We ran HSE06 hybrid DFT on C on Si's site next to interstitial Li in diamond cubic Si (Fd-3m) (remark: shallow levels aren't counted) and found that its equilibrium charge state over the whole gap is 1 e.